First-principles data

sarcopside-type nickel orthophosphate was studied in DFT-HSE06 (remark: without scattering by spins), where its a-axis lattice thermal conductivity at 300 K (BTE, HSE06) equals 5.91 W/(m K), its lattice thermal conductivity along the b axis at 300 K from the Boltzmann transport equation with HSE06 equals 8.61 W/(m K), its lattice thermal conductivity along the c axis at 300 K (BTE, HSE06) equals 6.69 W/(m K), its Tr(κ<sub>L</sub>)/3 of the isotope-pure crystal at 300 K from the phonon Boltzmann equation with HSE06 equals 7.12 W/(m K) and its κ<sub>L</sub> along the highest-κ<sub>L</sub> direction (BTE, HSE06, 300 K) equals 8.61 W/(m K).
Within r2SCAN+rVV10, orthorhombic Cr1 In2 Se4 (Imma, No. 74) is found to have an elastic stiffness C44 of 28.4 GPa, an elastic stiffness C55 of 28.7 GPa and an elastic stiffness C66 of 7.0 GPa.
Within r2SCAN+U, rhombohedral Al1 Cr2 In1 O6 (R3, No. 146) (T/K = 600) is found to have a 100 × F<sub>cubic</sub>/F<sub>harmonic</sub> at classical thermal displacements of 19, a four-phonon scattering as a percentage of all scattering of heat-carrying phonons of 5 and a wave-like tunneling share of κ<sub>L</sub> in percent of 7.
Within DFT-r2SCAN, Cu2MgSiTeSe3 (Cm) is found to have a mass density of 4.85 g/cm^3, an energy relative to the most stable decomposition products of 49 meV/atom and a cohesive energy of the solid of 3.56 eV/atom.
orthorhombic La2 Pd3 Zn1 (Fmmm, No. 69) was studied in DFT-r2SCAN, where its electron occupation of the 5d subshell per lanthanum atom equals 2.1, its normalized first moment of the occupied La 5d projected density of states about E<sub>F</sub> equals -2.43 eV, its electron occupation of the 4f subshell per lanthanum atom equals 0.2, its normalized first moment of the occupied La 4f projected density of states about E<sub>F</sub> equals -2.18 eV, its electron occupation of the 4d subshell per palladium atom equals 9.4 and its normalized first moment of the occupied Pd 4d projected density of states about E<sub>F</sub> equals -3.06 eV.
cubic Al2 Mg1 (Fd-3m, No. 227) was studied in DFT-r2SCAN, where its zz component of the Mg electric-field-gradient tensor in its principal axis system equals 0.00 ×10²¹ V/m², its zz component of the Al electric-field-gradient tensor in its principal axis system equals -0.85 ×10²¹ V/m², its EFG asymmetry parameter η at the Al site equals 0.00, its Al quadrupolar coupling constant C<sub>Q</sub> (absolute value) equals 3.00 MHz and its frequency of the uppermost Al NQR line equals 0.899 MHz.
Li3CuSe2 (Ibam) was studied in DFT-r2SCAN, where its m<sub>e</sub>* equals 0.38 mₑ.
monoclinic C<sub>12</sub>H<sub>11</sub>Cl<sub>2</sub>MnN<sub>5</sub>O (Cc, No. 9) was studied in r2SCAN+rVV10, where its energy above hull (E<sub>hull</sub>) equals 251 meV/atom, its cohesive energy of the solid equals 4.92 eV/atom and its mass density equals 1.76 g/cm^3.
ZrAs2 (Pnma) was studied in DFT-r2SCAN, where its net magnetization equals 0.00 μB/atom.
Ca2MnSbO6 (P21/m) was studied in r2SCAN+U, where its electron occupation of the 3d subshell per manganese atom equals 4.9, its occupied Mn 3d band centre relative to the VBM equals -3.46 eV, its electron occupation of the 5s subshell per antimony atom equals 0.6, its occupied Sb 5s band centre relative to the VBM equals -8.74 eV, its electron occupation of the 5p subshell per antimony atom equals 1.1 and its occupied Sb 5p band centre relative to the VBM equals -5.43 eV.
Electrons in half-Heusler TaCoSn (F-43m) was studied in r2SCAN + spin-orbit coupling (remark: The undoped crystal's own electrons and holes change the coefficient by 10 μV/K or more up to 10¹⁸ per cm³ at 900 K, and the second set's often at heavier doping and lower temperature too. Those values hang on the gap, and on giving electrons and holes the same relaxation time. HSE06 gives these bands a gap of 1.44 eV), where its peak relaxation-time-normalized power factor at 300 K equals 14 ×10¹⁰ W/(m K² s), its peak relaxation-time-normalized power factor at 600 K equals 40 ×10¹⁰ W/(m K² s) and its peak relaxation-time-normalized power factor at 900 K equals 70 ×10¹⁰ W/(m K² s).
orthorhombic Br4 Pb1 Rb2 (Pbam, No. 55) was studied in r2SCAN+rVV10, where its Pugh's ratio B/G equals 2.33, its P-wave velocity V<sub>P</sub> equals 2.48 km s⁻¹, its speed of sound (transverse waves) equals 1.29 km s⁻¹, its average sound speed v<sub>avg</sub> equals 1.45 km s⁻¹, its θ<sub>D</sub> equals 128 K and its minimum phonon thermal conductivity equals 0.25 W/(m K).